Simulation summary

hexagonal MoP (molybdenum phosphide) [P6₃/mmc] was studied in PET-OMat-S (machine-learned potential), where its volume of the conventional unit cell equals 58.12 Å³ and its number of formula units Z equals 2.
Within DFT-PBEsol, triclinic AgCuZnSiTe₂Se₂ [P1] is found to have a volume of the unit cell of 197.1 Å³ and a number of atoms in the cell of 8.
Within DFT-r2SCAN, hexagonal Sc₆RhTe₂ (scandium rhodium telluride) [P6̄2m] is found to have a cell volume (Z = 1) of 198.4 Å³.
Within DFT-r2SCAN, rock-salt SnAs [Fm3̄m] is found to have a unit-cell volume (Z = 4) of 189.9 Å³.
orthorhombic ZrNb₂Mo intermetallic [Immm] was studied in DFT-r2SCAN, where its unit-cell volume (8 atoms) equals 147.6 Å³.
Within DFT-PBEsol, PbHg3STe3 [Pmm2] is found to have a volume of the unit cell (8 atoms) of 276.4 Å³.
rhombohedral Cs₂SN₂ [R3̄m] was studied in DFT-r2SCAN, where its conventional cell volume (hexagonal axes, Z = 3) equals 436.1 Å³ and its volume per atom equals 29.08 Å³.
monoclinic Pd₅Pt₅Cu₂ intermetallic [C2/m] was studied in DFT-r2SCAN, where its unit-cell volume (24 atoms) equals 349.2 Å³.